First-principles data

Within r2SCAN+U+rVV10, C4H14Br2N2NiO6 (P21/c, no. 14) is found to have a density of states effective mass of holes of 4.0 m₀, a valence-band effective DOS at room temperature of 2e+20 per cm³, an E(VB) − E(VB−1) in the spin channel of the valence-band maximum of 0.02 eV and a depth of the opposite-spin valence-band top below the VBM of 0.24 eV.